Al2InBAs4 (Cm, No. 8) by DFT (PBEsol) → unit-cell volume (16 atoms) 346.0 Å³
WIn2O6 (P212121, No. 19) by r2SCAN meta-GGA → unit-cell volume 884.9 Å³, number of atoms in the cell 72, volume per atom 12.29 Å³
Th4Sr2H13 (P3m1, No. 156) by r2SCAN meta-GGA → unit-cell volume (19 atoms) 257.8 Å³
Sn2GeI6 (Fdd2, No. 43) by r²SCAN+rVV10 → unit-cell volume (Z = 8) 2845 Å³, volume per atom 39.51 Å³
FeMnO3 (Ibca, No. 73) by r²SCAN+U → unit-cell volume 843.2 Å³, number of atoms in the cell 80
AlIn2P2Sb (P3m1, No. 156) by PBEsol+D3(BJ) → unit-cell volume (6 atoms) 153.3 Å³, volume per atom 25.54 Å³
Pb8TlCs5 (R-3m, No. 166) by r2SCAN meta-GGA → unit-cell volume (hexagonal axes, Z = 3) 1886 Å³, volume per atom 44.90 Å³
WTe2 (Pmn21, No. 31) by B3LYP (remark: it relaxed far from the starting structure) → unit-cell volume 586.6 Å³, number of atoms in the cell 12